Simulation summary

We ran DFT (r2SCAN) on MgRe$_{2}$Al (P4mm, tetragonal) and found that its cell volume V is 60.80 Å³ and its number of atoms in the cell is 4. When MnP-type iridium monosilicide is calculated with DFT (PBEsol), the cell volume V (8 atoms) is 112.3 Å³. We ran HSE03 on SrLuCuS$_{3}$ (Cmcm, orthorhombic) and found that its cell volume V is 510.8 Å³, its number of atoms in the cell is 24 and its volume per atom is 21.28 Å³. We ran optPBE-vdW on TiIrNi$_{2}$Ge$_{2}$ (P4mm, tetragonal) and found that its cell volume V (Z = 1) is 84.13 Å³ and its volume per atom is 14.02 Å³. We ran MS0 on TiGeO$_{4}$ (I$\bar{4}$m2, tetragonal) and found that its cell volume V is 132.7 Å³ and its number of atoms in the cell is 12. When In$_{2}$PAs (P$\bar{4}$m2, tetragonal) is calculated with DFT (r2SCAN), the cell volume V is 108.3 Å³, the number of formula units Z is 1 and the volume per atom is 27.08 Å³. We ran SCAN+rVV10 on palladium dioxide (P$\bar{3}$m1, trigonal) and found that its cell volume V (3 atoms) is 33.30 Å³. When SnPtS$_{4}$ (P$\bar{3}$m1, trigonal) is calculated with rev-vdW-DF2, the cell volume V (6 atoms) is 124.5 Å³. When ErPd₂Si (erbium palladium silicide) (Pnma) is calculated with DFT (PBE), the cell volume V is 280.0 Å³, the number of formula units Z is 4 and the volume per atom is 17.50 Å³. We ran DFT (PBEsol) on Pt4Pd3 (Immm) and found that its cell volume V is 207.1 Å³ and its number of atoms in the cell is 14. We ran DFT (PBEsol) on MnGaB (Cmmm) and found that its cell volume V is 128.3 Å³ and its number of formula units Z is 4. When KCu3Co4O12 (Im-3) is calculated with DFT (r2SCAN), the cell volume V is 354.8 Å³, the number of formula units Z is 2 and the volume per atom is 8.870 Å³. We ran DFT (PBEsol) on Mn$_{8}$Ga (I4/mmm, tetragonal) and found that its cell volume V is 193.4 Å³ and its number of atoms in the cell is 18. When Sc$_{2}$NiAl (Pmm2, orthorhombic) is calculated with PET-OMat-S (machine-learned potential), the cell volume V is 71.29 Å³ and the number of atoms in the cell is 4. We ran DFT (r2SCAN) on gallium(III) selenide (C2/c, monoclinic) and found that its cell volume V (Z = 4) is 524.2 Å³ and its volume per atom is 26.21 Å³. We ran DFT (r2SCAN) on CaCu2Ga (Pnma) and found that its cell volume V (Z = 4) is 280.8 Å³. When La$_{3}$YBi$_{4}$ (Cmmm, orthorhombic) is calculated with hybrid DFT (HSE06), the cell volume V is 563.0 Å³, the number of formula units Z is 2 and the volume per atom is 35.19 Å³. When Sr2CrReO6 (I4/m) is calculated with r2SCAN+U, the cell volume V is 238.8 Å³ and the number of formula units Z is 2. We ran MACE-MPA-0 (machine-learned potential) on cubic LaAlO3 (Pm-3m) and found that its cell volume V is 55.51 Å³ and its number of formula units Z is 1. We ran PET-OMat-S (machine-learned potential) on NaAg2GaCl6 (R3) and found that its cell volume V (hexagonal axes) is 716.1 Å³, its number of formula units Z is 3 and its volume per atom is 23.87 Å³. When BiTeS2 (C2) is calculated with HSE06+D3(BJ), the cell volume V (16 atoms) is 452.2 Å³. When uranium dibismuthide (Pnma, orthorhombic) is calculated with DFT (PBEsol), the cell volume V is 345.7 Å³, the number of formula units Z is 4 and the volume per atom is 28.81 Å³. When ordered Hf$_{0.5}$Ti$_{0.5}$B (Pmc2$_{1}$, orthorhombic) is calculated with PET-MAD-S 1.6 (machine-learned potential), the cell volume V (8 atoms) is 94.40 Å³ and the volume per atom is 11.80 Å³. When Fe$_{2}$ZrGe (Fm$\bar{3}$m, cubic) is calculated with DFT (r2SCAN), the cell volume V is 226.4 Å³ and the number of formula units Z is 4.